DFT results

We ran r2SCAN+rVV10 on CeCd₃As₃ in Cmcm and found that its largest spin magnetic moment in an atom-centered sphere is 1.03 Bohr magnetons.
We ran r2SCAN+rVV10 on Nb₃WSe₈ in Cm and found that its largest spin magnetic moment in an atom-centered sphere is 0.50 Bohr magnetons.
We ran r²SCAN on Sr₂NiRh in Amm2 and found that its largest spin magnetic moment in an atom-centered sphere is 0.49 Bohr magnetons.
We ran r2SCAN+U on YMnTeO₆ in C2/c and found that its largest spin magnetic moment in an atom-centered sphere is 3.36 Bohr magnetons.